DFT results

Holes in PbS (lead sulphide) (Pnma) was studied in r2SCAN with spin–orbit coupling (remark: The undoped crystal's own electrons and holes change the coefficient by 10 μV/K or more up to 10¹⁸ per cm³ at 900 K, and the second set's often at heavier doping and lower temperature too. Those values hang on the gap, and on giving electrons and holes the same relaxation time. r2SCAN usually makes a gap too narrow. HSE06 gives these bands a gap of 1.31 eV), where its maximum S²σ/τ at room temperature equals 14 ×10¹⁰ W/(m K² s), its maximum S²σ/τ at 600 K equals 43 ×10¹⁰ W/(m K² s) and its maximum S²σ/τ at 900 K equals 78 ×10¹⁰ W/(m K² s). Within r2SCAN, Pu3K5O12 (P-62m) is found to have a calculated band gap with SOC of 0.00 eV. Sr2Ni3CuAs4 (P-4m2) was studied in r2SCAN, where its DOS at EF equals 0.44 per eV per atom. W2Zn2SrRa3O12 (R3m) was studied in HSE06, where its calculated electronic band gap equals 4.47 eV.